With r2SCAN meta-GGA, we obtain for glassy boron silicon aluminum oxide (B0.37Si0.35Al0.28O1.675) (remark: a learned potential made the glass) a static dielectric constant of 4.396.
With r2SCAN meta-GGA, we obtain for glassy Te-Sb-Ge-Si (28 at.% Sb, 21 at.% Ge and 6 at.% Si, balance Te) (remark: a learned potential made the glass) a static dielectric constant of 30.323.
With r2SCAN meta-GGA, we obtain for glassy As-Ge-Te-Se (26 at.% Ge, 21 at.% Te and 9 at.% Se, balance As) (remark: a learned potential made the glass) a static dielectric constant of 18.477.
With r2SCAN meta-GGA, we obtain for glassy Si23.7Al13.9O50.5N11.9 (remark: a learned potential made the glass) a static dielectric constant of 6.103.